Calculated properties

At the r²SCAN level, NiSi2 in Fm-3m (+4.5% shear strain between [001] and [110]) shows a lowest q = 0 optical phonon frequency ν_opt (minus sign if imaginary) of 297.8 cm^-1, an e-ph coupling constant of 0.285 and an electron mean free path at 300 K of 13.76 nm.